r2SCAN+U gives monoclinic Ca2CuTeO6 in #14 a net magnetization of 0.00 μ_B/atom.